Simulation summary

| compound | space group | system | functional | remark | result | experimental value |
|---|---|---|---|---|---|---|
| amorphous silicon-carbon (83 at.% Si and 17 at.% C, density 2.324 g/cm³) | - | - | r²SCAN+rVV10 | a learned potential made the glass | Young's modulus 130 GPa; mean bond length ⟨d⟩ 2.230 Å; energy of formation from the elements 0.259 eV atom⁻¹; P -3.9 GPa | - |
| LiZnCrF6 | P-31c | - | r²SCAN+U | - | Cr–F nearest-neighbor distance 1.91 Å; Li–F nearest-neighbor distance 1.99 Å; Zn–F nearest-neighbor distance 2.05 Å | - |
| InGeAsS | R3m | - | r²SCAN | - | net magnetic moment μ 0.0 μB/atom | - |
| Sc2O2S (scandium oxysulfide) | P63/mmc | S_i | r²SCAN with HSE06 band edges | - | (2+/1+) charge transition level above the VBM 0.52 eV; (2+/1+) charge transition level below the CBM 2.66 eV; (1+/0) charge transition level above the VBM 0.72 eV; (1+/0) charge transition level below the CBM 2.46 eV | - |
| GeSnS2Te2 | P3m1 | lattice parameters set to TiSnS2Te2 values | r²SCAN+D3(BJ) | without LO-TO splitting | maximum zone-center phonon frequency (no LO-TO splitting) 338 cm^-1 | - |
| crystalline CrNb/amorphous Al2O3 interface, interfacial oxygen 2 nm⁻² | - | - | r²SCAN with HSE06 band edges | a learned potential made the glass; doubtful | Schottky barrier to the valence band 4.406 eV | - |
| La3Ni2Ru | P4/mmm | - | r²SCAN | - | N_5d(EF) of La in states/(eV·La atom) 0.43; N_4f(EF) of La in states/(eV·La atom) 0.053; N_3d(EF) of Ni in states/(eV·Ni atom) 0.29; N_4d(EF) of Ru in states/(eV·Ru atom) 0.39 | - |
| Zr6CuAs2 | P-62m | - | r²SCAN | - | enthalpy of formation -0.7 eV atom⁻¹ | - |
| Yb3InC | Pm-3m | Si substituting for C, 1 in 7 | r²SCAN | - | N(E) within ~0.4 eV of EF 5.566 states/eV per atom | - |
| (0001)-oriented Y6IrO12 surface | R-3 | - | r²SCAN | - | surface IP 5.8 eV | - |
| MgZr6Al | P4/mmm | - | EAM (force field) | - | lowest zone-center optical phonon frequency (negative if imaginary) 88.57 cm^-1 | - |
| tetragonal bismuth oxide bromide | - | - | r²SCAN shifted to the HSE06 gap+SOC | - | energy at which direct absorption first reaches 1 per micrometre 3.13 eV; calculated absorption edge offset above Eg 0.44 eV; energy at which direct absorption first reaches 10 per micrometre 3.59 eV; absorption coefficient at 589 nm from direct transitions 0.00 per μm; theoretical maximum power conversion efficiency of a 0.5 μm thick solar cell from direct absorption 3.2 % | - |
| (100)-oriented RbMnP2O7 surface | P21/c | top layer O, then PO and 2 O | r²SCAN+U | - | vertical relaxation of surface oxygen (negative towards the centre of the slab) -0.08 Å | - |
| LuGaO3 | P63/mmc | - | r²SCAN | - | energy above hull (E_hull) 36 meV atom⁻¹; E_coh 6.11 eV atom⁻¹; ρ 8.16 g/cm3 | LuGaO3 (phase not stated): density = 8.8 g/cm³ |
| Sc6PtAg5 | Immm | - | r²SCAN | - | DOS at the Fermi level (SOC included) 0.67 per eV per atom | - |
| RhPt6Au | P4/mmm | - | r²SCAN | - | unscreened free-electron (Drude) plasma energy 6.33 eV; minimum Drude plasma frequency over polarization directions 5.67 eV; LSPR quality factor −ε′/ε″ (λ = 633 nm) 0.85; opaque-surface solar absorptance α_sol 23 %; visible transmittance T_vis at a film thickness of 10 nm 17 %; width of the photon-energy range with hyperbolic dispersion 0.00 eV | - |